Simulation summary

At the r2SCAN shifted to the HSE06 gap level, CmClF2 (#63) shows a refractive index na at 589 nm of 1.78, a b-axis refractive index at 589 nm of 1.83 and a real part of the refractive index for E ∥ c at 589 nm of 1.72.